## PbS3Sn in Cmcm
PET-MAD-S 1.6 (machine-learned potential) results
unit-cell volume: 475.2 Å³
number of atoms in the cell: 20

## stannite Cu2CdSnS4 in I-42m
DFT-PBE results
cell volume (16 atoms): 349.6 Å³

## CeGe3Ni in Fmm2
hybrid DFT (HSE06) results
remark: doubtful
volume of the conventional unit cell: 368.0 Å³
number of atoms in the cell: 20

## Bi4O4Se3 in Amm2
DFT (r2SCAN) results
unit cell volume: 436.3 Å³
number of formula units Z: 2